First-principles data

According to r²SCAN, gallium incorporated on the silicon sublattice adjacent to chlorine incorporated on the carbon sublattice (Ga_Si–Cl_C) in 4H-silicon carbide has a lowest energy found relative to the nearest pair (charge +2, 3.61 Å apart) of 0.88 eV.
At the r²SCAN level, sulfur incorporated on the phosphorus sublattice adjacent to oxygen incorporated on the phosphorus sublattice (S_P–O_P) in zinc-blende gallium(III) phosphide shows a lowest energy found relative to the nearest pair (charge +2, 5.45 Å apart) of 0.06 eV.